Calculated properties

Crystal; Symmetry; Functional; Conventional cell volume [Å³]; Number of atoms in the cell; Volume per atom [Å³]
V3Ru; Fm-3m; SevenNet-0 (machine-learned potential); 214.9; 16; 13.43